Calculated properties

r²SCAN+rVV10 run on Ba5Bi2AsO (Cmc21) finished: cell volume V (Z = 4) = 1421 Å³
PET-OMAD-S (machine-learned potential) run on Ba2CdC3N6 (C2/m) finished: unit-cell volume (24 atoms) = 411.7 Å³
r²SCAN+rVV10 run on Li3(TeO3)(OH) (P21/m) finished: cell volume = 203.8 Å³, number of formula units Z = 2, volume per atom = 11.32 Å³
r²SCAN+rVV10 run on KNa2Bi (Fm-3m) finished: unit-cell volume = 476.6 Å³, number of formula units Z = 4
r²SCAN run on hcp metallic lead (P6_3/mmc) finished: cell volume V = 61.84 Å³, number of atoms in the cell = 2
GGA-PBE run on Nb3Ga2 (P4/mbm) finished: unit cell volume (10 atoms) = 169.3 Å³
HSEsol run on MgCd3Te4 (Amm2) finished: volume of the conventional unit cell = 542.1 Å³, number of formula units Z = 2
GGA-PBEsol run on KTlCu2Br2Cl2 (C2) finished: volume of the conventional unit cell = 446.5 Å³, number of formula units Z = 2, volume per atom = 27.90 Å³
r²SCAN run on V2FeNi9 (Immm) finished: unit-cell volume (24 atoms) = 260.6 Å³
GGA-PBEsol run on LuLi2GaS4 (I-4) finished: cell volume V = 349.0 Å³, number of formula units Z = 2
LDA run on RbKO2 (C2/c) finished: unit-cell volume = 303.3 Å³, number of formula units Z = 4, volume per atom = 18.96 Å³
GFN1-xTB (tight binding) run on In6AlP7 (I-4m2) finished: volume of the conventional unit cell (28 atoms) = 720.8 Å³
GGA-PBEsol run on MnZrO3 (R-3) finished: volume of the conventional unit cell (hexagonal axes) = 359.2 Å³, number of atoms in the cell = 30, volume per atom = 11.97 Å³
SevenNet-l3i5 (machine-learned potential) run on Sr2HfZrO6 (P4/mcc) finished: unit cell volume = 283.1 Å³, number of formula units Z = 2
LDA run on Zn5STe4 (Imm2) finished: cell volume V = 504.4 Å³, number of formula units Z = 2
r²SCAN run on Ga3As2Sb (P3m1) finished: unit cell volume = 148.6 Å³, number of atoms in the cell = 6, volume per atom = 24.76 Å³
r²SCAN run on Ta2Se (P4/nmm) finished: volume of the conventional unit cell (Z = 2) = 117.1 Å³
GGA-PBEsol run on BaZnSbH (P3m1) finished: unit cell volume = 89.66 Å³, number of atoms in the cell = 4
PET-MAD-S 1.6 (machine-learned potential) run on SrAg2F8 (I422) finished: volume of the conventional unit cell = 351.9 Å³, number of formula units Z = 2
r²SCAN run on TaMo2N3 (R32) finished: unit-cell volume (hexagonal axes, 18 atoms) = 185.8 Å³
rev-vdW-DF2 run on NbHS2 (P6_3/mmc) finished: unit cell volume (Z = 2) = 120.8 Å³
r²SCAN run on Au4ZrO4 (R-3m) finished: unit cell volume (hexagonal axes) = 390.1 Å³, number of atoms in the cell = 27
PET-OMATPES (a learned potential that was trained on r²SCAN), at its own relaxed structure and not DFT's run on lithium hydroxide (LiOH) (P4/nmm) finished: unit cell volume (6 atoms) = 50.82 Å³, volume per atom = 8.470 Å³
SevenNet-l3i5 (machine-learned potential) run on K2AuCuS2 (C2/m) finished: volume of the unit cell = 366.5 Å³, number of formula units Z = 2, volume per atom = 30.54 Å³